Simulation summary

[DFT-PBEsol] cooperite (PtS): unit-cell volume (4 atoms) = 73.40 Å³
[DFT-r2SCAN] tetragonal NdMn2GeSi (space group I4mm): volume of the conventional unit cell = 183.9 Å³, number of atoms in the cell = 10
[DFT-HSE06] Ga3Al2AsSb4 (space group R3m): volume of the unit cell (hexagonal axes) = 837.7 Å³, number of formula units Z = 3
[DFT-PBEsol] tetragonal RhIr2Mg3 (space group P4/mmm): cell volume (Z = 1) = 87.89 Å³, volume per atom = 14.65 Å³
[MACE-MPA-0 (machine-learned potential)] tetragonal HfZr2GeO8 (space group I-4): unit cell volume (24 atoms) = 270.6 Å³
[r2SCAN+rVV10] PdGeO3 (space group Pmma): cell volume (10 atoms) = 123.9 Å³
[MACE-MPA-0 (machine-learned potential)] hexagonal SiAs2O7 (space group P6_3/m): conventional cell volume (Z = 2) = 271.0 Å³, volume per atom = 13.55 Å³
[r2SCAN+U] rhombohedral LaCrO3: cell volume V (hexagonal axes, 30 atoms) = 352.8 Å³, volume per atom = 11.76 Å³
[optB86b-vdW] trigonal Sc2CBr2 (space group P-3m1): conventional cell volume = 99.00 Å³, number of formula units Z = 1
[DFT-r2SCAN] cubic CsGaH4 (space group P2_13): volume of the conventional unit cell (24 atoms) = 471.6 Å³
[DFT-HSE06] orthorhombic MgAsF5 (space group Immm): unit cell volume (Z = 2) = 190.8 Å³, volume per atom = 13.63 Å³
[DFT-r2SCAN] Ru (space group Fm-3m): volume of the conventional unit cell (4 atoms) = 54.46 Å³
[PET-OMat-S+D3(BJ) (machine-learned potential)] tetragonal TiBrCl (space group P4/nmm): cell volume V = 130.4 Å³, number of formula units Z = 2
[DFT-PBEsol] cubic HfTa2 (space group Fd-3m): unit cell volume = 464.7 Å³, number of atoms in the cell = 24
[DFT-r2SCAN] tetragonal Hf3TiPt18In2 (space group I4mm): cell volume V (48 atoms) = 765.4 Å³
[r2SCAN+rVV10] monoclinic Ca2P2Se6 (space group P2_1/c): volume of the unit cell = 494.4 Å³, number of formula units Z = 2, volume per atom = 24.72 Å³